First-principles data

crystal; symmetry; system; functional; remark; linear specific heat coefficient γ [mJ/(mol K²)]
Be3Fe; P4/mmm, No. 123; uniaxially strained by +0.8% along [110]; PBEsol+DMFT; not the ground state; 22.056
NbZr2Hf3N6; P3m1, No. 156; -; PBEsol+DMFT; -; 11.36